Computed values

| crystal | space group | functional | result |
|---|---|---|---|
| Pb₄SSe₂Te | Pmm2 | TASK | hole mass (harmonic mean over directions) 0.195 m_e |
| Cu₃TaS₃Te | R3m | PBEsol | hole mass (harmonic mean over directions) 0.575 m_e; shear modulus (Hill average) 27.79 GPa; Young's modulus (Hill average) 68.96 GPa; elastic constant C11 76.51 GPa; elastic constant C12 22.31 GPa |